Simulation summary

| crystal | symmetry | case | theory | result |
|---|---|---|---|---|
| AgNiPdO4 | #74 | - | r2SCAN+U | mean atoms-in-molecules (AIM) basin volume for Ag 18.0 Å³; mean atoms-in-molecules (AIM) basin volume for Ni 8.4 Å³; mean atoms-in-molecules (AIM) basin volume for Pd 11.4 Å³; mean atoms-in-molecules (AIM) basin volume for O 10.9 Å³ |
| RbNpCl5 | #15 | - | r2SCAN+rVV10 shifted to the HSE06 gap | refractive index n (λ → ∞) 1.75; high-frequency dielectric constant 3.06; refractive index at a wavelength of 589 nm 1.78; birefringence in the long-wavelength limit 0.081; Δn at 589 nm 0.092; Abbe value 30 |
| CuIn | #63 | - | r2SCAN | enthalpy of formation 0.02 eV atom⁻¹ |
| VMoF6 | #148 | - | r2SCAN+U | modulus of rigidity 28.3 GPa; Young modulus 65.0 GPa; Poisson's ratio σ 0.15; ρ_calc 4.10 g cm⁻³; bulk modulus B 26.8 GPa; Ranganathan–Ostoja-Starzewski anisotropy index 5.0 |
| Rb3Y3NpSe8 | #166 | - | r2SCAN+rVV10 | distance to the convex hull 9 meV/atom; cohesive energy of the solid 4.76 eV atom⁻¹; ρ_calc 4.81 g cm⁻³; formation energy with SOC -1.951 eV atom⁻¹ |
| BaHfGe2O7 | #5 | at 300 K | r2SCAN | phonon thermal conductivity along the a axis 4.5 W/mK; κ_lat (b axis) 2.7 W/mK; lattice thermal conductivity along the c axis 5.0 W/mK |
| Sr2PtRuO6 | #12 | - | r2SCAN | rms atomic displacement of strontium per Cartesian direction at 298 K 0.086 Å; rms atomic displacement of platinum per Cartesian direction at 298 K 0.061 Å; rms atomic displacement of ruthenium per Cartesian direction at 298 K 0.061 Å; rms atomic displacement of oxygen per Cartesian direction at 298 K 0.088 Å |
| Tc2As3 | #2 | - | r2SCAN | reflection dip wavelength λ_dip 520 nm; reflectance at the dip 45 % |